Compound & Space group & Case & Method & Result \\
\hline
Ga$_{5}$P$_{4}$Sb & Imm2, orthorhombic & ε$_{biax}$ = +0.5% in the (100) plane & PBEsol+D3 & energy relative to the unstrained structure 0.558 meV per atom; average in-plane normal stress (+ tensile, − compressive) 0.840 GPa \\
InGaWO6 & P-31c & -1.5% uniaxial strain along [0001], other dimensions held & r²SCAN & energy relative to the unstrained structure 2.111 meV per atom; uniaxial stress σ (positive in tension) -3.467 GPa \\
In$_{5}$Ga$_{3}$As$_{5}$Sb$_{3}$ & R3m, rhombohedral & biaxially strained by +2.4% in the (0001) plane, cell otherwise fixed & r²SCAN & energy relative to the unstrained structure 12.97 meV per atom; average in-plane normal stress (+ tensile, − compressive) 2.780 GPa \\
chalcopyrite copper aluminum diselenide & I-42d, tetragonal & biaxially strained by +3% in the (100) plane, cell otherwise fixed & MACE-MPA-0 (machine-learned potential) & energy relative to the unstrained structure 16.13 meV per atom; average in-plane normal stress (+ tensile, − compressive) 3.612 GPa \\
weberite-type Ag$_{2}$Te$_{2}$O$_{7}$ & - & ε$_{biax}$ = +0.75% in the (001) plane & MACE-MPA-0 (machine-learned potential) & energy relative to the unstrained structure 0.866 meV per atom; average in-plane normal stress (+ tensile, − compressive) 1.371 GPa \\
Ag$_{2}$CdGeTe$_{2}$Se$_{2}$ & C2, monoclinic & ε$_{biax}$ = -0.75% in the (100) plane & GGA-PBEsol & energy relative to the unstrained structure 0.411 meV per atom; average in-plane normal stress (+ tensile, − compressive) -0.313 GPa \\
Pb$_{5}$Se$_{4}$Te & C2/m, monoclinic & +0.75% [001] uniaxial strain & GGA-PBEsol & energy relative to the unstrained structure 0.231 meV per atom; uniaxial stress σ (positive in tension) 0.339 GPa \\
AlB2-type CrB2 & P6/mmm & +2.25% biaxial strain in the (11-20) plane & MACE-MPA-0 (machine-learned potential) & energy relative to the unstrained structure 12.23 meV per atom; average in-plane normal stress (+ tensile, − compressive) 10.92 GPa \\
HfTi2N3 & C2/m & -0.5% biaxial strain in the (010) plane & PET-OMat-S (machine-learned potential) & energy relative to the unstrained structure 0.898 meV per atom; average in-plane normal stress (+ tensile, − compressive) -2.775 GPa \\
InGaN$_{2}$ & R-3m, rhombohedral & ε$_{biax}$ = +0.8% in the (10-10) plane & r²SCAN & energy relative to the unstrained structure 1.516 meV per atom; average in-plane normal stress (+ tensile, − compressive) 2.909 GPa \\
4H-silicon carbide & - & biaxially strained by -3.6% in the (0001) plane, cell otherwise fixed & EDIP (force field) & energy relative to the unstrained structure 48.58 meV per atom; average in-plane normal stress (+ tensile, − compressive) -21.87 GPa \\
Ta$_{2}$TiSi$_{3}$C$_{6}$ & P3m1, trigonal & ε$_{biax}$ = +2% in the (11-20) plane & PET-OMat-S (machine-learned potential) & energy relative to the unstrained structure 11.81 meV per atom; average in-plane normal stress (+ tensile, − compressive) 7.645 GPa \\